Computed values

Compound  Symmetry  Method  C46 [GPa]
monoclinic KInSe₂  C2/c  r2SCAN+rVV10  -0.4